Within PET-OMat-S (machine-learned potential), rhombohedral V$_9$Re$_4$ [R$\bar{3}$m, #166] is found to have a volume of the conventional unit cell (hexagonal axes) of 538.7 Å³ and a number of formula units Z of 3.
Within MACE-MPA-0 (machine-learned potential), monoclinic WCu$_4$ [C2/m, #12] (remark: doubtful) is found to have a volume of the conventional unit cell (Z = 2) of 130.8 Å³.
monoclinic La$_3$AsP [C2/m, #12] was studied in HSE12, where its volume of the conventional unit cell equals 658.9 Å³ and its number of atoms in the cell equals 20.
Within r²SCAN, cubic WZn$_7$ [Fm$\bar{3}$m, #225] is found to have a volume of the conventional unit cell of 457.0 Å³, a number of formula units Z of 4 and a volume per atom of 14.28 Å³.
Within r2SCAN+rVV10, C4H10N2S [P21/c] is found to have a volume of the conventional unit cell of 599.1 Å³ and a number of atoms in the cell of 68.
Within GGA-PBEsol, trigonal Cu$_3$Pb$_3$Se$_5$Te [P3m1, #156] is found to have a volume of the conventional unit cell (Z = 1) of 265.4 Å³.
monoclinic MgZnCdO$_3$ [Cm, #8] was studied in LDA, where its volume of the conventional unit cell (Z = 4) equals 305.6 Å³ and its volume per atom equals 12.73 Å³.
gamma′-tetranickel nitride was studied in GGA-PBEsol, where its volume of the conventional unit cell (Z = 1) equals 49.65 Å³.
Within r²SCAN, tetragonal Mn$_2$Ir$_3$Pt$_2$ [I4/mmm, #139] is found to have a volume of the conventional unit cell (14 atoms) of 200.6 Å³ and a volume per atom of 14.33 Å³.
Within r2SCAN+D3(BJ), monoclinic C$_{18}$H$_{14}$N$_2$S$_4$ [P2$_1$/c, #14] is found to have a volume of the conventional unit cell of 834.4 Å³, a number of formula units Z of 2 and a volume per atom of 10.98 Å³.
tetragonal ordered ZnS$_{0.5}$Te$_{0.5}$ [P$\bar{4}$m2, #115] was studied in Stillinger-Weber (force field), where its volume of the conventional unit cell (4 atoms) equals 96.91 Å³ and its volume per atom equals 24.23 Å³.
Cs2AlHF4 [P4/mmm] was studied in SevenNet-l3i5 (machine-learned potential), where its volume of the conventional unit cell (8 atoms) equals 173.4 Å³.
tetragonal YAgSb$_2$ [P4/nmm, #129] was studied in r²SCAN, where its volume of the conventional unit cell equals 197.2 Å³ and its number of atoms in the cell equals 8.
Within r²SCAN, Bi2S3 [P-421c] is found to have a volume of the conventional unit cell of 603.6 Å³, a number of atoms in the cell of 20 and a volume per atom of 30.18 Å³.
Within rVV10, tetragonal Mg$_4$ZnSn [P4/mmm, #123] is found to have a volume of the conventional unit cell of 148.4 Å³, a number of formula units Z of 1 and a volume per atom of 24.74 Å³.
Within MACE-MPA-0 (machine-learned potential), Pt2GeSi [P21/m] is found to have a volume of the conventional unit cell of 127.6 Å³ and a number of atoms in the cell of 8.
Within r2SCAN+rVV10, CuFeSiO4 [Fdd2] is found to have a volume of the conventional unit cell of 569.0 Å³ and a number of atoms in the cell of 56.
Within r2SCAN+U, monoclinic Bi$_2$CuMnO$_6$ [C2, #5] is found to have a volume of the conventional unit cell (20 atoms) of 239.8 Å³ and a volume per atom of 11.99 Å³.
tetragonal Hf$_4$TiN$_5$ [I4/m, #87] was studied in SevenNet-l3i5 (machine-learned potential), where its volume of the conventional unit cell equals 226.8 Å³ and its number of formula units Z equals 2.
cubic lanthanum aluminum oxide was studied in r²SCAN, where its volume of the conventional unit cell equals 54.16 Å³ and its number of atoms in the cell equals 5.
InSe2 [C2/m] was studied in MACE-MPA-0+D3(BJ) (machine-learned potential), where its volume of the conventional unit cell (12 atoms) equals 312.0 Å³.
hexagonal PdAg [P$\bar{6}$m2, #187] was studied in MACE-MPA-0 (machine-learned potential), where its volume of the conventional unit cell equals 33.09 Å³ and its number of atoms in the cell equals 2.
Within LDA, tetragonal MgSnO$_3$ (magnesium metastannate) [P4mm, #99] is found to have a volume of the conventional unit cell of 66.11 Å³ and a number of atoms in the cell of 5.
Within r2SCAN+rVV10, Y2MnS4 [Cmc21] is found to have a volume of the conventional unit cell (Z = 4) of 596.7 Å³ and a volume per atom of 21.31 Å³.
Within rigid-ion Morse (force field), delafossite copper scandium oxide [R$\bar{3}$m, #166] is found to have a volume of the conventional unit cell (hexagonal axes) of 152.7 Å³ and a number of atoms in the cell of 12.
Within MACE-MPA-0 (machine-learned potential), triclinic Al$_5$Sb$_3$PAs [P1, #1] is found to have a volume of the conventional unit cell of 262.5 Å³ and a number of formula units Z of 1.
Within PBEsol+D3, Sn3Pb2Si3 [P3m1] is found to have a volume of the conventional unit cell of 242.3 Å³ and a number of formula units Z of 1.
trigonal ordered Hf$_{1.5}$Zr$_{0.5}$BS [P3m1, #156] was studied in GGA-PBEsol, where its volume of the conventional unit cell equals 124.5 Å³ and its number of atoms in the cell equals 8.
hexagonal Sb (elemental antimony) [P6$_3$/mmc, #194] was studied in PBE+D3(BJ), where its volume of the conventional unit cell (2 atoms) equals 51.98 Å³.
α-molybdic oxide was studied in r2SCAN+U, where its volume of the conventional unit cell (16 atoms) equals 207.5 Å³ and its volume per atom equals 12.97 Å³.
CsTbCdTe3 [Cmcm] was studied in GGA-PBE, where its volume of the conventional unit cell equals 944.4 Å³ and its number of atoms in the cell equals 24.
Within HISS, Mg2Cd2Se2TeS [P1] is found to have a volume of the conventional unit cell of 223.0 Å³ and a number of atoms in the cell of 8.